DFT (r2SCAN) run on BaCr2H6 in Cmmm finished: ΔE_hull = 16 meV atom⁻¹, cohesive energy (E_coh) = 2.84 eV per atom, density ρ = 3.88 g/cm3
DFT (r2SCAN) run on ZnAlCrS4 in Imma, at 600 K finished: a-axis lattice thermal conductivity of a single 100 nm grain = 4.1 W m⁻¹ K⁻¹, lattice thermal conductivity along the b axis within a single 100 nm grain = 4.4 W m⁻¹ K⁻¹, lattice thermal conductivity κ_L of an individual 100 nm crystallite along the c axis = 4.0 W m⁻¹ K⁻¹
DFT (r2SCAN) run on NiPd₆Sb₂ in R3̄m (remark: elastically unstable) finished: density ρ = 10.6 g/cm3
DFT (r2SCAN) run on Hf₂Zr₃ in C2/c finished: plasma frequency = 3.46 eV, rms electron group velocity at E_F = 3.95 ×10⁵ m/s, ρ·λ = 17.6 ×10⁻¹⁶ Ω m², lowest Drude plasma frequency = 3.34 eV, Drude plasma energy (maximum over directions) = 3.66 eV, product of resistivity and electron mean free path along the most favourable axis = 14.9 ×10⁻¹⁶ Ω m²
DFT (r2SCAN) run on LaCo3Ni2 in P6/mmm finished: reflectance at 450 nm = 57 %, reflectance at 550 nm = 56 %, reflectance at 633 nm = 60 %, reflectance at 650 nm = 60 %
r2SCAN+rVV10 run on non-crystalline Nb₀.₃₅Ti₀.₃₅Zr₀.₃O₂.₁₇ (remark: a learned potential made the glass) finished: ion-clamped dielectric constant = 4.92, static dielectric constant = 25.1
DFT (r2SCAN) run on YScRuRh in F4̄3m finished: electron occupation of the 4d subshell per rhodium atom = 8.4, centroid of the occupied Rh 4d PDOS (E_F = 0) = -2.45 eV
DFT (r2SCAN) run on LaYIn₄ in F4̄3m finished: smallest indium–indium separation d_min = 3.03 Å, shortest La–In bond length = 3.55 Å, shortest Y–In bond length = 3.55 Å
DFT (PBEsol) run on Sc₂GeTe in R3m finished: polycrystalline longitudinal sound velocity = 4.759 km/s, transverse wave speed c_T in a polycrystalline solid = 2.585 km/s, elastic Debye temperature θ_D = 303.3 K
HSE06 + SOC run on Bi2Ge3Te6 in R-3m finished: Seebeck coefficient along a at zero doping and T = 300 K = 175 μV K⁻¹
r2SCAN with HSE06 band edges run on Pd2Ge on GaN(000-1) (remark: this method failed its lab check) finished: Φ_Bn = 2.12 eV, Φ_Bp = 1.03 eV
DFT (r2SCAN) run on Ti₄Nb₂In₃C₃ in C2/c finished: ⟨q_Bader⟩(Ti) = 1.47 e, ⟨q_Bader⟩(Nb) = 1.24 e, ⟨q_Bader⟩(In) = -0.74 e, ⟨q_Bader⟩(C) = -2.05 e
DFT (r2SCAN) run on Rh₃GeBi₂ in Cmc2₁ finished: reflectance at 450 nm = 50 %, reflectance at 550 nm = 50 %, reflectance at 633 nm = 55 %, reflectance at 650 nm = 56 %
DFT (r2SCAN) run on α-quartz germanium dioxide, Ga diffusing interstitially, q=+3 finished: E_m along [0 0 1] = 0.34 eV, upper bound to the energy barrier for migration in three dimensions = 1.28 eV
r2SCAN+U shifted to the HSE06 gap run on LaFeIrO6 in P312 finished: RI (long-wavelength limit) = 2.66, optical permittivity ε_opt = 7.05, index of refraction n for 589 nm light = 2.72, birefringence Δn at long wavelengths = 0.205, double refraction for 589 nm light = 0.783, energy at which direct absorption first reaches 1 per micrometre = 1.55 eV
r2SCAN+rVV10 run on C₈H₆Br₂Cu₂N₄ in P2₁/c finished: shear modulus G = 6.6 GPa, Young's modulus of elasticity = 17.9 GPa, Poisson's coefficient ν = 0.35, density ρ = 2.74 g/cm3, modulus of hydrostatic compression = 19.8 GPa, universal anisotropy index A^U = 9.9
DFT (r2SCAN) run on SbB₂O₄F in P3₂ finished: vibrational Helmholtz free energy at 50 K = 102 meV atom⁻¹, vibrational Helmholtz free energy at 100 K = 101 meV atom⁻¹, vibrational Helmholtz free energy at 200 K = 94 meV atom⁻¹, vibrational Helmholtz free energy at 298 K = 82 meV atom⁻¹, vibrational Helmholtz free energy at 600 K = 17 meV atom⁻¹, vibrational Helmholtz free energy at 1000 K = -120 meV atom⁻¹
r2SCAN with HSE06 band edges run on Zn₈Se₇S in F4̄3m, S_Zn, Wyckoff 16e, fractional coordinates (0.62, 0.62, 0.62), defect formation energy minimized over allowed chemical potentials (remark: further charges may be stable) finished: formation energy (charge +2, Fermi level at VBM) = 2.04 eV, formation energy (charge +1, Fermi level at VBM) = 1.96 eV, formation energy (charge 0, Fermi level at VBM) = 2.29 eV, formation energy (charge -1, Fermi level at VBM) = 3.87 eV, formation energy (charge -2, Fermi level at VBM) = 5.47 eV
r2SCAN+rVV10 run on non-crystalline Zn₀.₆₄Ge₀.₃In₀.₀₆O₁.₃₃ (remark: a learned potential made the glass; this method failed its lab check; its conductivities tend to be low) finished: Allen–Feldman (AF) thermal conductivity at room temperature = 0.741 W m⁻¹ K⁻¹, thermal diffusivity (300 K) = 0.282 mm²/s
DFT (r2SCAN) run on Na3LiZr3Se8 in R-3m finished: splitting of the top two valence bands = 0.34 eV
DFT (r2SCAN) run on double perovskite La₂CuIrO₆ in P1̄, 193Ir Mössbauer parameters finished: mean isomer shift δ with respect to metallic iridium = -0.93 mm/s
r2SCAN+rVV10 run on ErHCl in R3̄m finished: Er-projected mean phonon frequency = 118 cm^-1, H-projected mean phonon frequency = 1126 cm^-1, Cl-projected mean phonon frequency = 197 cm^-1
DFT (PBEsol) run on LaNi₂In in R3̄m finished: volume = 19.4 Å³/atom
DFT (r2SCAN) run on V3Rh in Immm finished: ρλ along the worst axis = 14.8 ×10⁻¹⁶ Ω m²
DFT (r2SCAN) run on CaSn₅ in P6/mmm finished: Fermi-level density of states g(E_F) in the presence of SOC = 0.44 per eV per atom
DFT (r2SCAN) run on Ti₂Zn₅Si in Pbam, (100) slab, 13.7 Å thick film finished: work function φ = 3.50 eV
r2SCAN+rVV10 with HSE06 band edges run on P31c Si3N4(10-10) on R-3m KErS2(10-14) (remark: 4f levels left out) finished: VBO (film − the substrate) = -0.649 eV, CBO (film − the substrate) = 2.30 eV
GW (G₀W₀@r2SCAN) run on SrPtAs₂O₈ in C2/m finished: computed minimum direct band gap = 4.005 eV
r2SCAN+rVV10 run on C₃H₉NO₃S in P2₁2₁2₁ finished: Bader volume averaged over C sites = 8.6 Å3, Bader volume averaged over H sites = 5.2 Å3, Bader volume averaged over O sites = 17.2 Å3, Bader volume averaged over N sites = 10.2 Å3, Bader volume averaged over S sites = 5.0 Å3
r2SCAN + SOC run on SiAsS in P-1, electrons finished: Seebeck coefficient at 600 K and a carrier concentration of 1e+18 cm⁻³ = -622 μV K⁻¹, Seebeck coefficient at 600 K and a carrier concentration of 1e+19 cm⁻³ = -424 μV K⁻¹, Seebeck coefficient at 600 K and a carrier concentration of 1e+20 cm⁻³ = -232 μV K⁻¹, Seebeck coefficient at 600 K and a carrier concentration of 1e+21 cm⁻³ = -84 μV K⁻¹
r2SCAN+rVV10 run on Ca₂LaInN in P4/mmm finished: plasma frequency = 2.90 eV, rms electron group velocity at E_F = 3.45 ×10⁵ m/s, ρ·λ = 23.0 ×10⁻¹⁶ Ω m², lowest Drude plasma frequency = 2.76 eV, Drude plasma energy (maximum over directions) = 2.96 eV, product of resistivity and electron mean free path along the most favourable axis = 21.0 ×10⁻¹⁶ Ω m²
HSE06+BSE run on CAtN in R3m, cell parameters taken from CIN finished: lowest direct exciton binding energy = 1.464 eV, spectral position of the lowest-energy bright exciton = 4.469 eV, refractive index at 589 nm including excitonic effects = 2.111